ScGa (I41/amd) was studied in DFT-PBE, where its net moment equals 0.00 μB/formula unit.
KCuGaF6 (C2, monoclinic) was studied in SCAN0 (remark: another spin order may be lower), where its magnetic moment equals 1.00 μB per formula unit.
CsAu2PS4 (C2, monoclinic) was studied in r2SCAN+rVV10, where its total magnetic moment equals 0.00 μB per formula unit.
NaPd3HgPb4 (P6/mmm, hexagonal) was studied in DFT (r2SCAN), where its magnetic moment equals 0.00 μB/formula unit.